DFT results

LiGeI3 [Cm]; hybrid DFT (HSE06); calculated least direct gap: 2.60 eV; calculated band gap with spin-orbit coupling: 2.29 eV
B1 yttrium mononitride; r²SCAN+rVV10; formation energy: -2.04 eV/atom [experiment: formation enthalpy -299.2 kJ/mol, or -1.551 eV/atom (cubic, 298 K)]
rutile osmium(IV) oxide; rev-vdW-DF2; formation energy: -1.04 eV/atom [experiment: formation enthalpy -70.4 kcal/mol (298 K)]
zinc-blende boron nitride, -4.5% isotropic strain within the (001) plane; DFT-PBEsol; density: 3.774 g/cm³; mean distance to the nearest neighbour: 1.526 Å; shortest distance from B to its first shell of neighbours: 1.526 Å; longest distance from B to its first shell of neighbours: 1.526 Å; strain normal to the (001) plane: 2.029 % [experiment: unstrained BN (cubic, zincblende, F-43m): density 3.48 g/cm³ (theoretical density)]
tetragonal lead titanium oxide [P4mm, #99]; hybrid DFT (HSE06); calculated band gap: 2.93 eV
tetragonal P1 Ta1 V1 [I4/mmm, #139], wavelength: 450, thickness: 10; DFT-PBEsol; least plasma energy over polarisations: 4.35 eV; reflectance at 450 nm: 56 %; plasmonic quality −ε1/ε2 at 450 nm: 0.05; lightness L*: 81; redness a*: -2; yellowness b*: 2
tetragonal As2 Ca2 Zn1 [I4/mmm, #139]; PBEsol+D3 (remark: doubtful: the cell is unstable against strain in DFT); elastic constant C11: 88.60 GPa; elastic constant C12: 37.65 GPa; elastic constant C13: 5.57 GPa; elastic constant C33: 97.83 GPa; elastic constant C44: -94.99 GPa
trigonal Al2 Ni1 [P3̄m1, #164]; DFT (r2SCAN); resistivity times mean free path, ρλ (in the basal plane): 10.33 10⁻¹⁶ Ω m²; resistivity times mean free path, ρλ (along c): 8.886 10⁻¹⁶ Ω m²
HgZn7SeTe7 [Pm], -2% uniaxial strain along [001]; HSE06@PBE; calculated smallest direct gap: 1.388 eV
InGaSe2 [R3m], sheet, 2 layers; PBE+D3(BJ); cleavage energy: 0.32 J/m2
hexagonal barium manganese trioxide [P6₃mc, #186], alternating spin-up and spin-down (101̄0) planes; DFT-PBEsol; magnetic moment: 0.00 μB/atom
cubic Cd1 Mg2 Pd1 [Fm3̄m, #225]; DFT (r2SCAN); volume: 17.8 Å³/atom
orthorhombic Cs1 Hg1 I3 [Pmm2, #25]; hybrid DFT (HSE06); calculated least direct gap: 2.22 eV
tetragonal Ca1 Ga1 Si2 Sr4 [I4/mcm, #140]; DFT (r2SCAN); density: 3.29 g/cm³; cohesive energy: 3.15 eV/atom; states at Fermi level: 0.196 per eV per atom
monoclinic ordered Ta₀.₅Nb₀.₅OCl₂ [C2, #5]; r²SCAN+rVV10; density: 4.65 g/cm³; energy above competing phases: 25 meV/atom; cohesive energy: 5.40 eV/atom
trigonal Ca1 Mg2 Sb2 [P3̄m1, #164]; PET-OMAD, Reuss's bound at 300 K (on a structure that the potential relaxed and DFT didn't); Reuss bulk modulus at 300 K by a learned potential: 37 GPa